Simulation summary

Task: estimate the r2SCAN+rVV10 result for Se57As17Ge14Te12 glass (remark: a learned potential made the glass).
Answer: vibrational entropy at room temperature 5.06 k_B per atom and E_ZPE 26.1 meV per atom

Task: estimate the r2SCAN+rVV10 result for Ge47Se29Te15Sb9 glass (remark: a learned potential made the glass).
Answer: vibrational entropy at room temperature 5.00 k_B per atom and E_ZPE 24.8 meV per atom